First-principles data

[DFT (r2SCAN)] francium neptunium oxide (FrNp3O9) (P2/m, #10): energy above the convex hull = 7 meV/atom, density = 7.69 g/cm3, E_form (SOC) = -3.058 eV/atom
[DFT (r2SCAN)] barium lanthanum manganese nitride (BaLaMnN4) (P21/m, #11): energy above the convex hull = 36 meV/atom, cohesive energy of the solid = 4.97 eV/atom, density = 5.44 g/cm3